Simulation summary

With PBEsol+DMFT, we obtain for the (101) face of Zr<sub>4</sub>NiP in P4/mcc, no. 124 (6.1-Å-thick slab) an electronic specific heat coefficient C<sub>el</sub>/T of 16.242 mJ/(mol K²).
With PBEsol+DMFT, we obtain for Ba<sub>2</sub>ZrNbO<sub>6</sub> in Fm-3m, no. 225 (under 6 GPa) an electronic specific heat coefficient C<sub>el</sub>/T of 8.31 mJ/(mol K²).
Calculations on PdNi in P3m1, no. 156 with PBEsol+DMFT yield an electronic specific heat coefficient C<sub>el</sub>/T of 34.56 mJ/(mol K²).
With PBEsol+DMFT, we obtain for Sr2PtCoSi2 in P-4m2 (-1.6% biaxial strain in the (001) plane) an electronic specific heat coefficient C<sub>el</sub>/T of 6.078 mJ/(mol K²).